formula; theory; binding energy of the first direct exciton [eV]; lowest optically allowed excitonic transition energy [eV]; 589 nm refractive index with excitonic contributions included; measured
post-aragonite strontium carbonate; HSE06+BSE; 2.229; 5.917; 1.794; SrCO3 (Pnma): refractive index = 1.61 (at 589 nm)